Calculated properties

LaMgPd2P2 (P-3m1)
functional: r2SCAN meta-GGA
superconducting critical temperature T_c at μ* = 0.10: 2.8 K
superconducting critical temperature T_c at μ* = 0.16: 1.4 K

tetragonal TiSb2 (#140)
functional: PBEsol with spin–orbit coupling
superconducting critical temperature T_c at μ* = 0.10: 0.00 K
superconducting critical temperature T_c at μ* = 0.16: 0.00 K

hexagonal Zr4C2SbSe (#187)
functional: r2SCAN meta-GGA
superconducting critical temperature T_c at μ* = 0.10: 3.1 K
superconducting critical temperature T_c at μ* = 0.16: 1.2 K

cubic Pt7Sb (#225)
functional: PBEsol with spin–orbit coupling
superconducting critical temperature T_c at μ* = 0.10: 0.84 K
superconducting critical temperature T_c at μ* = 0.16: 0.20 K

α-Ce (Fm-3m)
functional: PBEsol with spin–orbit coupling
superconducting critical temperature T_c at μ* = 0.10: 0.00 K
superconducting critical temperature T_c at μ* = 0.16: 0.00 K

Pd5Si2 (C2/c)
functional: r2SCAN meta-GGA
superconducting critical temperature T_c at μ* = 0.10: 0.30 K
superconducting critical temperature T_c at μ* = 0.16: 0.00 K

orthorhombic ZrRhGe (#62)
functional: r2SCAN meta-GGA
superconducting critical temperature T_c at μ* = 0.10: 4.3 K
superconducting critical temperature T_c at μ* = 0.16: 1.9 K